1. BaMnWO6 [P312]: r²SCAN+U magnetization M 0.3 μB per atom